How well do first-principles methods describe hexagonal VSi2?

### Entropy at 300 K
| source | value | notes |
|---|---|---|
| PET-OMAD-S (machine-learned potential) | 56.4 J/(K mol VSi2) | calculated |
| GGA-PBEsol | 55.83 J/(K mol VSi2) | calculated |
| experiment | 14 cal/(mol K) | standard entropy, 298 K |

### Resistivity at 300 K
| source | value | notes |
|---|---|---|
| r²SCAN | 50.53 μΩ cm | calculated |
| GGA-PBEsol | 47.59 μΩ cm | calculated |
| experiment | 66.5 μΩ cm | hexagonal |

### Heat capacity at 300 K
| source | value | notes |
|---|---|---|
| GGA-PBEsol | 63.9 J/(K mol VSi2) | calculated |
| PET-OMAD-S (machine-learned potential) | 63.42 J/(K mol VSi2) | calculated |
| experiment | 15.379 cal/(mol K) | heat capacity, 298 K |
| experiment | 63.45 J/(mol K) | heat capacity, 298.15 K |